{"compound": "Ir2HgS4", "space_group": "Fd-3m", "method": "DFT-r2SCAN", "square root of the per-axis mean-square displacement (MSD) of Hg at 0 K [Å]": 0.038, "square root of the per-axis mean-square displacement (MSD) of Ir at 0 K [Å]": 0.027, "square root of the per-axis mean-square displacement (MSD) of S at 0 K [Å]": 0.043}